r2SCAN+rVV10 gives R-3c Al2O3(0001) on Fm-3m Li2S(111) a separation work of 1.65 J/m^2, a shortest nearest-neighbor distance across the interface of 1.86 Å and an interface dipole (ID) of 0.58 eV.

r2SCAN+rVV10 predicts that Fm-3m HfO2(111) on top of R-3m GeSb2Te4(0001) has a separation work of 0.41 J/m^2, a shortest nearest-neighbor distance across the interface of 2.89 Å and an interface dipole (ID) of 0.31 eV.

r2SCAN+rVV10 predicts that W(110) bonded to N-ended Ta2N(−12−11) has an ideal work of separation (W_sep) of 4.46 J/m^2, a min(W_sep, 2γ_metal) of 4.46 J/m^2, a contact angle of 81.9 degrees and a separation between the metal and substrate slabs of 1.34 Å.

r2SCAN+rVV10 predicts that R-3c GaF3(11-20) on top of P21/c ZrO2(110) has a separation work of 2.00 J/m^2, a shortest nearest-neighbor distance across the interface of 1.85 Å and an interface dipole (ID) of 3.68 eV.

r2SCAN+rVV10 predicts that Rh(111) bonded to Ti-ended Ti5Si3(10−11) (remark: this method failed its lab check) has an ideal work of separation (W_sep) of 5.40 J/m^2, a min(W_sep, 2γ_metal) of 5.34 J/m^2 and a contact angle of 0 degrees.

r2SCAN+rVV10 predicts that Pnma LaYO3(100) on top of Pa-3 PtP2(110) has a separation work of 1.34 J/m^2, a shortest nearest-neighbor distance across the interface of 2.16 Å and an interface dipole (ID) of -1.22 eV.

r2SCAN+rVV10 gives Pb(001) bonded to Ti-ended PbTiO3(100) (remark: this method failed a lab check: a work of adhesion's change between two substrates) an ideal work of separation (W_sep) of 0.49 J/m^2, a min(W_sep, 2γ_metal) of 0.49 J/m^2 and a contact angle of 88 degrees.

r2SCAN+rVV10 gives Pm-3m HfRu(110) on top of P212121 Ag2SiO3(010) (remark: this method failed a lab check: work of separation) a separation work of 3.03 J/m^2.